PET-OMat-S (machine-learned potential) predicts that monoclinic Sr6Te2S3Se (space group No. 5) has a unit-cell volume (24 atoms) of 762.5 Å³.
DFT-r2SCAN gives hexagonal Ta3AlB8 (space group No. 191) a unit-cell volume of 107.9 Å³ and a number of atoms in the cell of 12.
Stillinger-Weber (force field) predicts that Zn4Se3Te (space group Cm) has a unit-cell volume (16 atoms) of 389.2 Å³ and a volume per atom of 24.32 Å³.
DFT-PBE gives cubic InHf4S8 (space group No. 216) a unit-cell volume (52 atoms) of 1201 Å³ and a volume per atom of 23.10 Å³.
DFT-PBEsol predicts that In2AlP2Sb (space group P3m1) has a unit-cell volume of 158.0 Å³ and a number of formula units Z of 1.
PET-MAD-S 1.6 (machine-learned potential) predicts that orthorhombic CdHg2Zn3Se6 (space group No. 25) has a unit-cell volume (Z = 1) of 310.9 Å³ and a volume per atom of 25.91 Å³.
PET-OMAD-S (machine-learned potential) predicts that rhombohedral YAlN2 (space group No. 160) has a unit-cell volume (hexagonal axes) of 169.3 Å³ and a number of formula units Z of 3.
DFT-HSE06 gives monoclinic Ga2BNP2 (space group No. 8) a unit-cell volume (Z = 2) of 169.6 Å³.
r²SCAN+D3(BJ) predicts that trigonal TiPt2S3Se3 (space group No. 156) has a unit-cell volume (Z = 1) of 184.8 Å³.
DFT-r2SCAN gives tetragonal ScMnRhSi2 (space group No. 119) a unit-cell volume (Z = 2) of 153.9 Å³ and a volume per atom of 15.39 Å³.
MACE-MPA-0 (machine-learned potential) predicts that orthorhombic CoRu (space group No. 25) has a unit-cell volume (Z = 3) of 75.18 Å³.
DFT-PBEsol gives monoclinic Cu2ScInW4O16 (space group No. 5) a unit-cell volume of 545.0 Å³ and a number of formula units Z of 2.
DFT-r2SCAN gives hexagonal LaGd3 (space group No. 194) a unit-cell volume (8 atoms) of 282.8 Å³ and a volume per atom of 35.35 Å³.
r²SCAN+rVV10 gives hexagonal Y2Tc3Si (space group No. 194) a unit-cell volume (12 atoms) of 213.4 Å³.
DFT-PBE gives rhombohedral TlGaPAs (space group No. 160) a unit-cell volume (hexagonal axes) of 313.5 Å³ and a number of atoms in the cell of 12.
r²SCAN+rVV10 gives trigonal ThOs(CN)6 (space group No. 149) a unit-cell volume (Z = 1) of 263.1 Å³.
DFT-PBEsol predicts that trigonal Ga5AlP6 (space group No. 156) has a unit-cell volume of 242.1 Å³, a number of formula units Z of 1 and a volume per atom of 20.17 Å³.
DFT-r2SCAN predicts that orthorhombic BaAu2SnS4 (space group No. 20) has a unit-cell volume (32 atoms) of 835.5 Å³.
DFT-PBEsol predicts that tetragonal BaAgC2 (space group No. 123) has a unit-cell volume of 73.98 Å³ and a number of formula units Z of 1.
r²SCAN+U gives orthorhombic Cu2Sc2O5 (space group No. 33) a unit-cell volume (36 atoms) of 403.9 Å³.
DFT-HSE06 gives monoclinic CdHgZn3Te5 (space group No. 8) a unit-cell volume of 627.7 Å³ and a number of atoms in the cell of 20.
DFT-PBEsol predicts that IrPd (space group P4/mmm) has a unit-cell volume of 28.46 Å³ and a number of atoms in the cell of 2.
r²SCAN+U predicts that monoclinic YbPuSi2O7 (space group No. 5) has a unit-cell volume of 293.0 Å³ and a number of formula units Z of 2.
MACE-MPA-0 (machine-learned potential) predicts that MgLaNi2Ga2 (space group P-3m1) has a unit-cell volume of 110.0 Å³, a number of atoms in the cell of 6 and a volume per atom of 18.33 Å³.
r²SCAN+rVV10 predicts that orthorhombic HgGaSbTe (space group No. 17) has a unit-cell volume of 254.2 Å³ and a number of atoms in the cell of 8.
DFT (LDA) gives orthorhombic ruthenium monosilicide (space group No. 62) a unit-cell volume of 105.2 Å³, a number of formula units Z of 4 and a volume per atom of 13.15 Å³.
HSEsol+SOC predicts that tetragonal TiNbSb (space group No. 107) has a unit-cell volume (6 atoms) of 107.3 Å³ and a volume per atom of 17.88 Å³.
DFT-r2SCAN gives tetragonal SrCu2Ga2 (space group No. 139) a unit-cell volume of 189.8 Å³, a number of formula units Z of 2 and a volume per atom of 18.98 Å³.
r²SCAN+SOC gives trigonal La3N2S (space group No. 164) a unit-cell volume (Z = 1) of 124.5 Å³ and a volume per atom of 20.75 Å³.
r²SCAN+rVV10 predicts that orthorhombic CsMnCu3As2 (space group No. 62) has a unit-cell volume of 554.4 Å³, a number of formula units Z of 4 and a volume per atom of 19.80 Å³.
SCAN gives tetragonal TlPd5As (space group No. 123) a unit-cell volume of 113.8 Å³, a number of formula units Z of 1 and a volume per atom of 16.25 Å³.
DFT-r2SCAN gives YInTiO5 (space group Cmc21) a unit-cell volume of 786.6 Å³, a number of formula units Z of 8 and a volume per atom of 12.29 Å³.